Calculations on CsGaS2-mC16 (space group C2/c) with SevenNet-l3i5 (machine-learned potential) yield a conventional cell volume (Z = 4) of 530.3 Å³.

With r2SCAN, we obtain for Cr5O8 (space group P-1) a unit cell volume (Z = 1) of 126.4 Å³ and a volume per atom of 9.720 Å³.

With r2SCANh, we obtain for Al<sub>2</sub>BaSb<sub>2</sub>O<sub>7</sub> (space group R32) a unit cell volume (hexagonal axes) of 616.3 Å³, a number of formula units Z of 3 and a volume per atom of 17.12 Å³.

With GAM, we obtain for Zn2AlGa3Se8 (space group R-3m) a conventional cell volume (hexagonal axes) of 990.1 Å³, a number of formula units Z of 3 and a volume per atom of 23.57 Å³.

Calculations on Sr<sub>2</sub>Ge<sub>3</sub>Se<sub>8</sub> (space group C2/m) with MACE-MPA-0 (machine-learned potential) (remark: doubtful: it relaxed to a cell whose proportions differ from the given one's by over 8%) yield a unit cell volume of 712.0 Å³, a number of atoms in the cell of 26 and a volume per atom of 27.39 Å³.

Calculations on NiPt<sub>2</sub> (space group I4/mmm) with PBEsol yield a cell volume V of 81.38 Å³, a number of atoms in the cell of 6 and a volume per atom of 13.56 Å³.

With HSE06, we obtain for TaPd (space group P4/mmm) a unit cell volume of 32.01 Å³, a number of atoms in the cell of 2 and a volume per atom of 16.01 Å³.

Calculations on MnMgTe<sub>2</sub> (space group P-4m2) with r2SCAN yield a conventional cell volume of 130.5 Å³ and a number of atoms in the cell of 4.

With PET-OMAD-S (machine-learned potential), we obtain for zincblende gallium(III) nitride a unit cell volume of 91.07 Å³ and a number of atoms in the cell of 8.

With PBE, we obtain for Hf2Ti3N5 (space group R-3m) a volume of the unit cell (hexagonal axes) of 314.7 Å³, a number of formula units Z of 3 and a volume per atom of 10.49 Å³.

With SCAN, we obtain for lithium indium sulfide (space group Pna2<sub>1</sub>) a unit-cell volume of 362.9 Å³ and a number of formula units Z of 4.

Calculations on Mg3ZnSi2 (space group Pn-3m) with r2SCAN+D4 yield a unit cell volume of 237.4 Å³ and a number of formula units Z of 2.

With PBE, we obtain for hcp iridium a volume of the unit cell (2 atoms) of 29.08 Å³ and a volume per atom of 14.54 Å³.

Calculations on HgMgNF (space group P3m1) with PBEsol yield a unit cell volume of 63.49 Å³ and a number of atoms in the cell of 4.

With HSE06, we obtain for Cu<sub>2</sub>PtIr (space group P4mm) a volume of the conventional unit cell (Z = 1) of 53.24 Å³.

Calculations on trilithium antimonide (space group P4/mmm) with LDA yield a unit-cell volume (4 atoms) of 69.45 Å³.

With r2SCAN, we obtain for tetragonal PrRu₂Ge₂ (space group No. 139) a conventional cell volume of 184.8 Å³ and a number of formula units Z of 2.

With vdW-DF2, we obtain for tetragonal Mo5Si3 (space group I4/mcm) a cell volume (32 atoms) of 488.0 Å³.

Calculations on GaMg<sub>2</sub>CsSe<sub>4</sub> (space group I-42m) with PET-OMAD-S (machine-learned potential) yield a unit cell volume of 448.2 Å³, a number of formula units Z of 2 and a volume per atom of 28.01 Å³.

Calculations on Cu<sub>2</sub>Ag<sub>7</sub> (space group C2/m) with HSE06 yield a volume of the conventional unit cell of 296.6 Å³, a number of formula units Z of 2 and a volume per atom of 16.48 Å³.

Calculations on TaLaBa<sub>2</sub>O<sub>6</sub> (space group R-3) with PET-OMAD-S (machine-learned potential) yield a conventional cell volume (hexagonal axes, 30 atoms) of 483.9 Å³.

With PET-OMat-S (machine-learned potential), we obtain for HfPt2P2 (space group P-3m1) a volume of the conventional unit cell of 85.40 Å³ and a number of atoms in the cell of 5.

With PET-OMat-S (machine-learned potential), we obtain for AlZnSr<sub>4</sub> (space group P4/mmm) a unit cell volume of 228.5 Å³ and a number of formula units Z of 1.

With PBEsol, we obtain for Sn<sub>4</sub>Pb<sub>2</sub>S<sub>3</sub>Se<sub>3</sub> (space group P-3m1) a volume of the conventional unit cell (12 atoms) of 306.9 Å³.